Calculated properties

Q: What does r²SCAN+rVV10 give for tetragonal USbAs (P4/nmm, #129)?
A: The conventional cell volume (6 atoms) is 146.9 Å³.

Q: What does r²SCAN+rVV10 give for orthorhombic Ba2F5 (Ibam, #72)?
A: The volume of the unit cell (Z = 4) is 465.6 Å³.

Task: estimate the r²SCAN result for monoclinic HfZrSiTa (Pm, #6).
Answer: unit cell volume 153.5 Å³, number of formula units Z 2 and volume per atom 19.19 Å³

Q: What does r²SCAN give for rhombohedral ScIn3O3 (R3, #146)?
A: The cell volume V (hexagonal axes) is 3915 Å³ and the number of atoms in the cell is 231.